Computed values

r²SCAN+rVV10 predicts that Ag3ZrNbS5 in Cc has a volume of the unit cell (80 atoms) of 1583 Å³.

r²SCAN+rVV10 predicts that the lanthanum scandium carbide LaScC2 in C2/m has a volume of the unit cell (16 atoms) of 274.7 Å³.

DFT (r2SCAN) predicts that the lithium magnesium zinc arsenide Li5MgZnAs3 in Cm has a volume of the unit cell (Z = 2) of 336.2 Å³.

DFT (PBEsol) predicts that Sc2SbP in P4/mmm has a volume of the unit cell of 85.45 Å³ and a number of formula units Z of 1.

DFT (r2SCAN) predicts that Cd4Se3S in Amm2 has a volume of the unit cell of 469.8 Å³ and a number of formula units Z of 2.

MS-PBEl gives the Sr-Ca-Ni-Zn compound SrCaNi2Zn in Imm2 a volume of the unit cell of 210.1 Å³ and a number of atoms in the cell of 10.

DFT (PBEsol) gives cubic boron antimonide a volume of the unit cell of 142.3 Å³ and a number of atoms in the cell of 8.

DFT (r2SCAN) gives IGZO in R3m a volume of the unit cell (hexagonal axes) of 244.5 Å³ and a number of formula units Z of 3.

DFT (PBE) gives ErCr5Si3 in Cmcm a volume of the unit cell (36 atoms) of 513.7 Å³ and a volume per atom of 14.27 Å³.

DFT-LDA predicts that the titanium molybdenum nitride TiMoN in P4/mmm has a volume of the unit cell of 34.52 Å³ and a number of atoms in the cell of 3.

MACE-MPA-0 (machine-learned potential) gives L12-ordered Au3Cu a volume of the unit cell (Z = 1) of 66.87 Å³.

r²SCAN+rVV10 predicts that cesium tin bromide in Cmcm has a volume of the unit cell (20 atoms) of 723.4 Å³.